First-principles data

chalcopyrite zinc germanium diphosphide (I-42d)
functional: r2SCAN meta-GGA
formation energy relative to the convex hull: 0.0 meV per atom
cohesion energy: 3.32 eV per atom
crystallographic density Dx: 4.17 g/cm³
measured: density 4.04 g/cm³ (chalcopyrite, 298 K)